| Compound | Space group | Functional | Plasma frequency ωp [eV] | Root-mean-square Fermi velocity [×10⁵ m/s] | Electrical resistivity times electron MFP [×10⁻¹⁶ Ω m²] | min. plasma freq. [eV] | Largest principal plasma frequency [eV] | Best-axis ρλ [×10⁻¹⁶ Ω m²] |
|---|---|---|---|---|---|---|---|---|
| Ca2Pd2Al | Fdd2 | r2SCAN | 2.57 | 3.47 | 29.4 | 1.84 | 3.35 | 18.6 |
| Sc2FeGa3 | P63/mmc, No. 194 | r2SCAN | 2.00 | 2.07 | 27.8 | 1.99 | 2.00 | 27.3 |